Task: estimate the r2SCAN result for monoclinic K5AmO6 [No. 12].
Answer: distance to the convex hull 0.0 meV per atom, E_coh 3.82 eV per atom, crystallographic density Dx 4.16 g/cm3 and formation enthalpy with spin-orbit coupling -1.939 eV per atom